When silver aluminum telluride (Pmn2₁, no. 31) is calculated with HSE06 hybrid DFT, the theoretical direct gap E_g,dir is 0.771 eV. When AgAlTe2 (chalcopyrite, I-42d) is measured, the band gap is 2.27 eV (300 K).
We ran DFT-LDA on cubic gallium nitride and found that its theoretical direct gap E_g,dir is 1.808 eV. As measured, GaN (F-43m) has a band gap of 3.3 eV (zincblende, direct).
When MgCd₃S₂Se₂ (Cmmm, no. 65) ([010] axis strained uniaxially by -0.5%) is calculated with HSE06 hybrid DFT, the theoretical direct gap E_g,dir is 0.633 eV.
When SnCd₂Pb₂Se₅ (Cm, no. 8) (fixed Pb₂Cd₂ZnSe₅ cell) is calculated with HSE06 hybrid DFT, the theoretical direct gap E_g,dir is 1.379 eV.